Calculations on rhombohedral LaCoO3 with DFT-PBEsol yield a cell volume V (hexagonal axes, Z = 6) of 324.0 Å³ and a volume per atom of 10.80 Å³.

With DFT-r2SCAN, we obtain for Cu2GeS3 [Imm2, #44] a cell volume V (12 atoms) of 219.5 Å³ and a volume per atom of 18.29 Å³.

Calculations on rutile-type RuO2 with PET-MAD-S 1.6 (machine-learned potential) yield a cell volume V of 62.38 Å³ and a number of formula units Z of 2.

With PET-OMat-S (machine-learned potential), we obtain for beta-brass (CuZn) [Pm-3m, #221] a cell volume V (Z = 1) of 25.92 Å³ and a volume per atom of 12.96 Å³.

Calculations on CdZnSi2As4 [I-4, #82] with PBEsol+D3 yield a cell volume V of 358.2 Å³ and a number of formula units Z of 2.

Calculations on Al2B3N4As [Imm2] with DFT-PBEsol yield a cell volume V of 181.5 Å³, a number of atoms in the cell of 20 and a volume per atom of 9.074 Å³.

Calculations on HgGa2GeP4 [Pmn21] with DFT-HSE06 yield a cell volume V (Z = 2) of 341.0 Å³.

With WC, we obtain for rock-salt GaN [Fm-3m] a cell volume V (Z = 4) of 76.68 Å³.

With MACE-MPA-0 (machine-learned potential), we obtain for PbSrSn2O6 [I-42m] a cell volume V (20 atoms) of 276.6 Å³ and a volume per atom of 13.83 Å³.

Calculations on CdI2-type SnSe2 with rVV10 yield a cell volume V (3 atoms) of 81.05 Å³.

With MACE-MPA-0 (machine-learned potential), we obtain for BaCaTi2O6 [Cm, #8] a cell volume V of 253.4 Å³ and a number of formula units Z of 2.

Calculations on CrMoN2 [P-3m1, #164] with DFT-PBEsol yield a cell volume V (4 atoms) of 35.43 Å³.